r2SCAN+U run on CuO2Pt (Pmmm) finished: bulk modulus B = 183 GPa
r²SCAN run on CaGe2IrRu (I-4m2) finished: unscreened free-electron (Drude) plasma energy = 3.77 eV, minimum unscreened plasma energy over polarizations = 3.47 eV, energy of the lowest plasmon mode = 15.40 eV, solar absorptance at zero transmittance = 53 %, daylight transmittance of a 10 nm film = 32 %, bandwidth of hyperbolic dispersion = 0.00 eV
r²SCAN run on Al3Ir2NiScZr2 (Amm2) finished: DOS at the Fermi level = 0.58 per eV per atom
r²SCAN run on strontium iron arsenide (SrFe2As2) (I4/mmm), (001) face, outermost layer half a plane of Sr, subsurface As finished: work function = 1.23 eV